Calculated properties

formula  symmetry  functional  result
TiRu2Al3  Pm, #6  PET-MAD-S 1.6 (machine-learned potential)  unit cell volume 88.02 Å³; number of atoms in the cell 6
SbF5  C2/c  r²SCAN+rVV10  unit cell volume (24 atoms) 320.9 Å³